DFT results

Task: estimate the r2SCAN+rVV10 result for MoSSe₉V₄ (#160).
Answer: electron spin polarisation at ε_F -47 %